Simulation summary

When SrZn₂Cl₆ (C2/m, no. 12) is calculated with GGA-PBEsol, the conventional cell volume is 503.9 Å³ and the number of formula units Z is 2.
When W₃Mo (P4₂/mmc, no. 131) is calculated with GGA-PBEsol, the unit-cell volume is 126.9 Å³, the number of formula units Z is 2 and the volume per atom is 15.86 Å³.
We ran r²SCAN on ordered WGe₀.₅Si₀.₅O₄ (Imm2, no. 44) and found that its cell volume V (24 atoms) is 237.6 Å³.
We ran MACE-MPA-0 (machine-learned potential) on IrPtGe₂Si₂ (R3̄m, no. 166) and found that its cell volume V (hexagonal axes, Z = 3) is 305.6 Å³.
We ran AM05+U on Ni₂AsBr (P4̄m2, no. 115) and found that its conventional cell volume is 70.35 Å³, its number of formula units Z is 1 and its volume per atom is 17.59 Å³.
We ran HSE on NbTiGe (I4/mmm, no. 139) and found that its unit cell volume is 194.4 Å³, its number of atoms in the cell is 12 and its volume per atom is 16.20 Å³.
When La₂Ni₂Ag (P4/mbm, no. 127) is calculated with GGA-PBEsol, the unit cell volume (Z = 2) is 207.2 Å³.
When MoSO₆ (Pmn2₁, no. 31) is calculated with rev-vdW-DF2, the volume of the conventional unit cell (16 atoms) is 219.4 Å³.
We ran GGA-PBEsol on Pb₂GeSn (Pmm2, no. 25) and found that its cell volume is 278.9 Å³ and its number of formula units Z is 2.
When LaYIr₂ (Pmmn, no. 59) is calculated with GGA-PBE, the volume of the unit cell (8 atoms) is 184.9 Å³.
When TiCoPtAl (Pmmm, no. 47) is calculated with GGA-PBE, the unit cell volume (Z = 1) is 55.83 Å³.
We ran r2SCAN+U on DyCrO₃ (R3c, no. 161) and found that its cell volume V (hexagonal axes, Z = 6) is 331.8 Å³.
When LiMn3Br8 (R-3m) is calculated with r2SCAN+U+rVV10, the unit cell volume (hexagonal axes, Z = 3) is 928.8 Å³.
When IrBe₁₅Sn₁₆As₃₂ (P1, no. 1) is calculated with r²SCAN, the conventional cell volume (Z = 1) is 1433 Å³.
We ran r²SCAN on Sc₂Rh₄Pt₂B (I4/mmm, no. 139) and found that its cell volume is 258.3 Å³, its number of atoms in the cell is 18 and its volume per atom is 14.35 Å³.
We ran DFT-LDA on BiSbScFeO₆ (R3, no. 146) and found that its unit cell volume (hexagonal axes) is 379.9 Å³ and its number of formula units Z is 3.
When RhNiAl₂ (P4/mmm, no. 123) is calculated with PET-OMat-S (machine-learned potential), the unit cell volume (Z = 1) is 51.26 Å³ and the volume per atom is 12.81 Å³.
When CaMgZn₂Sn₂Se₈ (C2, no. 5) is calculated with GGA-PBEsol, the cell volume (Z = 2) is 779.0 Å³ and the volume per atom is 27.82 Å³.
We ran r2SCAN+rVV10 on As2TeS2 (R-3m) and found that its cell volume V (hexagonal axes) is 343.1 Å³ and its number of formula units Z is 3.
We ran PBE+U on Rb2Mn3O4 (C2/c) and found that its unit-cell volume (Z = 4) is 628.6 Å³.
When KIrS₂ (R3m, no. 160) is calculated with PET-OMAD-S+D3(BJ) (machine-learned potential), the unit-cell volume (hexagonal axes, Z = 3) is 227.2 Å³.
When YGe3 (Cmcm) is calculated with GGA-PBEsol, the unit cell volume (16 atoms) is 320.2 Å³ and the volume per atom is 20.01 Å³.
When Th₂Co₃ (Cmce, no. 64) is calculated with r²SCAN, the unit cell volume is 373.8 Å³ and the number of atoms in the cell is 20.
We ran r²SCAN on Ga₃PAs₂ (Cmc2₁, no. 36) and found that its unit cell volume (Z = 4) is 524.7 Å³.
We ran r²SCAN on Ni₄Al₃Si₅ (P4̄3m, no. 215) and found that its conventional cell volume is 161.3 Å³ and its number of formula units Z is 1.
We ran revPBE+D3(BJ) on anatase-type SnO₂ and found that its cell volume V is 170.9 Å³, its number of atoms in the cell is 12 and its volume per atom is 14.24 Å³.
When NaMnVO₄ (Cmcm, no. 63) is calculated with GGA-PBE, the volume of the unit cell is 354.5 Å³ and the number of atoms in the cell is 28.
When LiBaCl₃ (Cmcm, no. 63) is calculated with r²SCAN, the volume of the unit cell is 494.2 Å³ and the number of atoms in the cell is 20.
When Ca₂ScO₃F (P4/nmm, no. 129) is calculated with WC, the unit cell volume is 190.8 Å³ and the number of formula units Z is 2.
We ran DFT-LDA on SnSiGe₂ (P4̄m2, no. 115) and found that its unit cell volume is 97.51 Å³ and its number of formula units Z is 1.
We ran MACE-MPA-0 (machine-learned potential) on LaRh₂Cu₄ (I4/mmm, no. 139) and found that its volume of the unit cell (Z = 2) is 220.1 Å³.
We ran r²SCAN on Ca2BiTaO6 (R-3) and found that its volume of the conventional unit cell (hexagonal axes) is 421.9 Å³ and its number of atoms in the cell is 30.